Crystal, Space group, System, Theory, Result
Na3BaSr2Sb3 (sodium barium strontium antimonide), Amm2, temp. 300 K, r2SCAN+rVV10, κ_lat 2.2 W/m-K; lattice contribution to thermal conductivity in the isotopically pure limit 2.2 W/m-K; κL at 100 nm grain size 1.6 W/m-K; lattice component of thermal diffusivity 1.8 mm²/s; volumetric heat capacity at constant volume 1.24 MJ/(m³ K); heat-capacity-weighted anharmonic linewidth-to-frequency ratio in percent 1.4
β-Hf2O(PO4)2, -, temp. 300 K, DFT (r2SCAN), lattice thermal conductivity along the a axis 7.5 W/m-K; κ_lat (b axis) 5.1 W/m-K; lattice thermal conductivity along the c axis 4.9 W/m-K
SrMgO2 (strontium magnesium oxide), Pnma, temp. 300 K, DFT (r2SCAN), lattice thermal conductivity along the a axis 6.8 W/m-K; κ_lat (b axis) 9.3 W/m-K; lattice thermal conductivity along the c axis 4.6 W/m-K
AgBS2, I-42d, at 300 K, DFT (r2SCAN), lattice thermal conductivity along the a axis 2.9 W/m-K; κ_lat (b axis) 2.9 W/m-K; lattice thermal conductivity along the c axis 2.4 W/m-K